At the PBE+D3 level, cobalt phosphorus trisulfide (CoPS3) (space group C2/m, monoclinic) shows a conventional cell volume (20 atoms) of 337.4 Å³. According to r2SCAN, CaPbHf2O6 (space group Amm2) has a conventional cell volume (Z = 2) of 270.5 Å³ and a volume per atom of 13.53 Å³. At the MACE-MPA-0 (machine-learned potential) level, intermetallic RhBi4 (space group P4/nbm, tetragonal) shows a conventional cell volume (10 atoms) of 281.3 Å³. At the r2SCAN level, the hafnium zirconium titanium nitride Hf2ZrTiN4 (space group Pmmm, orthorhombic) shows a conventional cell volume of 89.92 Å³ and a number of atoms in the cell of 8. At the r2SCAN level, CrB (space group Cmcm) shows a conventional cell volume of 65.82 Å³ and a number of formula units Z of 4. According to r2SCAN, intermetallic PrAgSn (space group P63mc, hexagonal) has a conventional cell volume (6 atoms) of 155.0 Å³. At the PBEsol level, Ta4Mo2C5 (space group C2) shows a conventional cell volume of 254.6 Å³ and a number of formula units Z of 2. At the rev-vdW-DF2 level, In2GaPBi2 (space group F222, orthorhombic) shows a conventional cell volume of 793.1 Å³, a number of formula units Z of 4 and a volume per atom of 33.05 Å³. According to LDA, ScYB2N4 (space group P2/m, monoclinic) has a conventional cell volume of 76.61 Å³, a number of formula units Z of 1 and a volume per atom of 9.577 Å³. According to r2SCAN, the nickel indium antimonide Ni6InSb (space group I4/mmm, tetragonal) has a conventional cell volume of 403.5 Å³, a number of atoms in the cell of 32 and a volume per atom of 12.61 Å³. At the WC level, lead(II) fluoride (PbF2) (space group Fm-3m, cubic) shows a conventional cell volume of 205.4 Å³, a number of formula units Z of 4 and a volume per atom of 17.11 Å³. At the rev-vdW-DF2 level, LiAg2Si (space group Fm-3m) shows a conventional cell volume of 247.0 Å³ and a number of formula units Z of 4. According to SevenNet-l3i5 (machine-learned potential), intermetallic NbZn2 (space group Fd-3m, cubic) has a conventional cell volume of 363.5 Å³ and a number of formula units Z of 8. According to MACE-MPA-0 (machine-learned potential), Mg6O5S (space group P2/m, monoclinic) has a conventional cell volume (12 atoms) of 130.7 Å³ and a volume per atom of 10.89 Å³. At the HSE06 level, intermetallic Fe7Pd9 (space group I4/mmm, tetragonal) (remark: not the ground state) shows a conventional cell volume of 469.9 Å³ and a number of atoms in the cell of 32. According to r2SCAN, intermetallic Au2TiAl (space group Fm-3m, cubic) has a conventional cell volume (Z = 4) of 263.5 Å³. According to SevenNet-0+D3(BJ) (machine-learned potential), the magnesium zinc oxide MgZnO2 (space group I41/amd, tetragonal) has a conventional cell volume of 154.0 Å³ and a number of formula units Z of 4. According to r²SCAN+U, VSO4F (space group P-1, triclinic) has a conventional cell volume (Z = 2) of 170.0 Å³. At the PBEsol level, intermetallic Pt2AgHg2 (space group I4/mmm, tetragonal) shows a conventional cell volume (Z = 2) of 174.9 Å³ and a volume per atom of 17.49 Å³. At the r²SCAN+D3(BJ) level, InSCl (space group R3m, rhombohedral) shows a conventional cell volume (hexagonal axes, 9 atoms) of 247.8 Å³ and a volume per atom of 27.53 Å³. According to PET-OMAD-S (machine-learned potential), Ti3GeO8 (space group Pm, monoclinic) has a conventional cell volume (12 atoms) of 193.7 Å³. At the OFR2 level, the barium scandium aluminum oxide Ba2ScAl3O8 (space group P3, trigonal) shows a conventional cell volume (14 atoms) of 217.4 Å³. At the r²SCAN+rVV10 level, the thallium zirconium telluride Tl2ZrTe3 (space group C2/m, monoclinic) shows a conventional cell volume of 786.7 Å³, a number of formula units Z of 4 and a volume per atom of 32.78 Å³. At the PBEsol level, CsCl-type LaZn (space group Pm-3m, cubic) shows a conventional cell volume of 50.22 Å³ and a number of atoms in the cell of 2. According to vdW-DF, Mo2Nb2CAs3 (space group P3m1, trigonal) has a conventional cell volume (8 atoms) of 128.6 Å³ and a volume per atom of 16.08 Å³. According to PET-OMAD-S (machine-learned potential), C15 CaAl2 (space group Fd-3m) has a conventional cell volume (Z = 8) of 501.6 Å³. According to PBEsol, the titanium vanadium carbide TiV3C3 (space group R3m, rhombohedral) has a conventional cell volume (hexagonal axes) of 209.8 Å³ and a number of atoms in the cell of 21. According to Stillinger-Weber (force field), HgSe (space group R3m) has a conventional cell volume (hexagonal axes) of 675.7 Å³ and a number of atoms in the cell of 24. According to r²SCAN+rVV10, the cadmium zinc sulfide CdZnS2 (space group Pna21, orthorhombic) has a conventional cell volume (16 atoms) of 351.8 Å³. At the r2SCAN level, Sr2IrPtGe6 (space group Amm2) shows a conventional cell volume of 408.2 Å³ and a number of atoms in the cell of 20. According to r²SCAN+rVV10, thallium(I) triiodide (TlI3) (space group Pnma, orthorhombic) has a conventional cell volume (16 atoms) of 630.4 Å³. At the LC-ωPBE level, Ca3PBrCl2 (space group P4/mmm) shows a conventional cell volume of 189.8 Å³, a number of formula units Z of 1 and a volume per atom of 27.12 Å³.